Computed values

[PBE] pyrite-type MgTe2 (Pa-3): cell volume V = 358.6 Å³, number of formula units Z = 4
[r2SCAN] tetragonal OsPdKCl₇ (P4₂/mmc): cell volume V (Z = 2) = 502.4 Å³, volume per atom = 25.12 Å³
[MACE-MPA-0 (machine-learned potential)] orthorhombic sodium plumbite (P2₁2₁2₁): cell volume V (Z = 4) = 357.4 Å³
[MACE-MPA-0 (machine-learned potential)] vacancy-ordered double perovskite cesium tin(IV) iodide: cell volume V = 1736 Å³, number of formula units Z = 4